Calculated properties

PuKCs₂Cl₆ (space group P2₁/c) / r²SCAN+U / 5p orbital population per Cs atom (occupied states): 6.0 / DOS-weighted average of E − E_VBM over occupied Cs 5p states: -7.69 eV / 3p orbital population per K atom (occupied states): 6.0 / DOS-weighted average of E − E_VBM over occupied K 3p states: -12.76 eV / 6d orbital population per Pu atom (occupied states): 1.8 / 5f orbital population per Pu atom (occupied states): 5.2
IrInFeO₆ (space group P3̄1c) / r²SCAN+U / 3d orbital population per Fe atom (occupied states): 5.6 / DOS-weighted average of E − E_VBM over occupied Fe 3d states: -6.40 eV / 5s orbital population per In atom (occupied states): 0.5 / DOS-weighted average of E − E_VBM over occupied In 5s states: -5.36 eV / 5p orbital population per In atom (occupied states): 0.6 / DOS-weighted average of E − E_VBM over occupied In 5p states: -4.34 eV
HfSb₂ (space group P4/nmm) / r2SCAN / 5d orbital population per Hf atom (occupied states): 3.1 / band center ε_5d − E_F of occupied Hf states: -2.63 eV / 5s orbital population per Sb atom (occupied states): 1.6 / band center ε_5s − E_F of occupied Sb states: -9.59 eV / 5p orbital population per Sb atom (occupied states): 3.4 / band center ε_5p − E_F of occupied Sb states: -3.36 eV
gamma-chlorpropamide (C₁₀H₁₃ClN₂O₃S) / r²SCAN+rVV10 / 2p orbital population per C atom (occupied states): 2.8 / DOS-weighted average of E − E_VBM over occupied C 2p states: -4.44 eV / 1s orbital population per H atom (occupied states): 0.7 / DOS-weighted average of E − E_VBM over occupied H 1s states: -5.13 eV / 2p orbital population per O atom (occupied states): 4.8 / DOS-weighted average of E − E_VBM over occupied O 2p states: -3.09 eV
C3H7CdCl2NO2 (space group Pna21) / r²SCAN+rVV10 / 2p orbital population per N atom (occupied states): 4.0 / DOS-weighted average of E − E_VBM over occupied N 2p states: -7.27 eV / 1s orbital population per H atom (occupied states): 0.6 / DOS-weighted average of E − E_VBM over occupied H 1s states: -5.57 eV / 4d orbital population per Cd atom (occupied states): 10 / DOS-weighted average of E − E_VBM over occupied Cd 4d states: -6.30 eV
Sn₂BiBa₃O₉ (space group P3̄m1) / r2SCAN / 5p orbital population per Ba atom (occupied states): 5.9 / band center ε_5p − E_F of occupied Ba states: -12.20 eV / 6s orbital population per Bi atom (occupied states): 1.3 / band center ε_6s − E_F of occupied Bi states: -9.07 eV / 6p orbital population per Bi atom (occupied states): 1.2 / band center ε_6p − E_F of occupied Bi states: -5.46 eV
GaAgSr₂N (space group P2₁/m) / r2SCAN / 4d orbital population per Ag atom (occupied states): 9.8 / band center ε_4d − E_F of occupied Ag states: -5.00 eV / 4s orbital population per Ga atom (occupied states): 1.4 / band center ε_4s − E_F of occupied Ga states: -5.62 eV / 4p orbital population per Ga atom (occupied states): 2.0 / band center ε_4p − E_F of occupied Ga states: -2.57 eV
CsAtF (space group I4/mmm) / r²SCAN+rVV10 / 5p orbital population per Cs atom (occupied states): 6.0 / DOS-weighted average of E − E_VBM over occupied Cs 5p states: -7.76 eV / 6p orbital population per At atom (occupied states): 4.9 / DOS-weighted average of E − E_VBM over occupied At 6p states: -1.89 eV / 2p orbital population per F atom (occupied states): 5.8 / DOS-weighted average of E − E_VBM over occupied F 2p states: -3.19 eV
Tb₃Si₂O₆Cl₅ (space group C2/m) / r2SCAN / 5d orbital population per Tb atom (occupied states): 1.2 / DOS-weighted average of E − E_VBM over occupied Tb 5d states: -2.21 eV / 3p orbital population per Si atom (occupied states): 0.9 / DOS-weighted average of E − E_VBM over occupied Si 3p states: -4.42 eV / 2p orbital population per O atom (occupied states): 5.1 / DOS-weighted average of E − E_VBM over occupied O 2p states: -2.57 eV
Al₂Sc₆CO (space group Fm3̄m) / r2SCAN / 2p orbital population per O atom (occupied states): 5.0 / band center ε_2p − E_F of occupied O states: -6.90 eV
Hf₃PuCe₂N₆ (space group C2/m) / r2SCAN / 5f orbital population per Pu atom (occupied states): 5.3 / band center ε_5f − E_F of occupied Pu states: -1.18 eV / 5d orbital population per Hf atom (occupied states): 2.1 / band center ε_5d − E_F of occupied Hf states: -4.20 eV / 2p orbital population per N atom (occupied states): 4.0 / band center ε_2p − E_F of occupied N states: -4.17 eV
NiLa₆As₂ (space group P6̄2m) / r²SCAN+rVV10 / 4s orbital population per As atom (occupied states): 1.5 / band center ε_4s − E_F of occupied As states: -10.61 eV / 4p orbital population per As atom (occupied states): 3.7 / band center ε_4p − E_F of occupied As states: -2.78 eV